When Ca3Ru [Cmcm] is calculated with r2SCAN+rVV10, the E$_{hull}$ is 149 meV atom⁻¹, the crystal binding energy relative to isolated atoms is 3.19 eV per atom, the DOS at E$_F$ is 0.56 per eV per atom, the γ$_{bare}$ is 5.28 mJ/(mol K²) and the volumetric mass density is 3.15 g cm⁻³.
When FeBi$_2$O$_6$ [P4$_2$/mnm] is calculated with r2SCAN+U, the E$_{hull}$ is 65 meV atom⁻¹, the DOS at E$_F$ is 0.20 per eV per atom, the γ$_{bare}$ is 4.23 mJ/(mol K²), the volumetric mass density is 8.03 g cm⁻³ and the formation energy E$_f$ calculated with spin–orbit coupling (SOC) is -1.099 eV per atom.
When Ba2Au3Ga [Pmm2] is calculated with r²SCAN, the E$_{hull}$ is 28 meV atom⁻¹, the crystal binding energy relative to isolated atoms is 3.61 eV per atom, the DOS at E$_F$ is 0.55 per eV per atom, the γ$_{bare}$ is 7.80 mJ/(mol K²), the volumetric mass density is 9.19 g cm⁻³ and the formation energy E$_f$ calculated with spin–orbit coupling (SOC) is -0.746 eV per atom.
We ran r²SCAN on Mo$_3$TaB$_2$C$_2$ [Amm2] and found that its E$_{hull}$ is 34 meV atom⁻¹, its crystal binding energy relative to isolated atoms is 7.02 eV per atom, its DOS at E$_F$ is 0.25 per eV per atom, its γ$_{bare}$ is 4.72 mJ/(mol K²), its volumetric mass density is 10.15 g cm⁻³ and its formation energy E$_f$ calculated with spin–orbit coupling (SOC) is -0.462 eV per atom.